First-principles data

At the r2SCAN+rVV10 level, HgScTc2O8 (space group P-3m1) shows an absolute value of the spin moment μ_S at the Tc site (SOC included) of 0.16 Bohr magnetons and a net spin moment with SOC of 0.84 μB per formula unit. According to r2SCAN meta-GGA, Hf4Co (space group I4/m) has an absolute value of the spin moment μ_S at the Co site (SOC included) of 1.49 Bohr magnetons and a net spin moment with SOC of 1.49 μB per formula unit. According to r2SCAN meta-GGA, Cr3Ir7 (space group C2/m) has an absolute value of the spin moment μ_S at the Cr site (SOC included) of 2.52 Bohr magnetons. At the r2SCAN+U level, Na2UF6 (space group Immm) shows an absolute value of the spin moment μ_S at the U site (SOC included) of 1.59 Bohr magnetons. At the r2SCAN meta-GGA level, V2Pd5Pt4 (space group P2/m) shows an absolute value of the spin moment μ_S at the V site (SOC included) of 0.86 Bohr magnetons. According to r2SCAN meta-GGA, Mn4Pt15Sn (space group P4/mmm) has an absolute value of the spin moment μ_S at the Mn site (SOC included) of 4.06 Bohr magnetons and a net spin moment with SOC of 18.30 μB per formula unit. According to r2SCAN+rVV10, CsCu2Mn3Te6 (space group C2/m) has an absolute value of the spin moment μ_S at the Mn site (SOC included) of 4.11 Bohr magnetons and a net spin moment with SOC of 12.16 μB per formula unit. At the r2SCAN meta-GGA level, Rh2NiSb (space group Pmmn) shows an absolute value of the spin moment μ_S at the Rh site (SOC included) of 0.16 Bohr magnetons, an absolute value of the spin moment μ_S at the Ni site (SOC included) of 0.65 Bohr magnetons and a net spin moment with SOC of 0.90 μB per formula unit. At the r2SCAN meta-GGA level, CoAu8 (space group I4/mmm) shows an absolute value of the spin moment μ_S at the Co site (SOC included) of 2.08 Bohr magnetons. According to r2SCAN+U, Cu2NpIrO8 (space group Cmmm) has an absolute value of the spin moment μ_S at the Cu site (SOC included) of 0.68 Bohr magnetons, an absolute value of the spin moment μ_S at the Np site (SOC included) of 0.93 Bohr magnetons and an absolute value of the spin moment μ_S at the Ir site (SOC included) of 0.81 Bohr magnetons. At the r2SCAN+U level, CrSnO2 (space group P6_3/mmc) shows an absolute value of the spin moment μ_S at the Cr site (SOC included) of 2.51 Bohr magnetons and a net spin moment with SOC of 2.99 μB per formula unit. At the r2SCAN+U level, Fe3Cr2P6TeO24 (space group R3) shows an absolute value of the spin moment μ_S at the Cr site (SOC included) of 2.48 Bohr magnetons.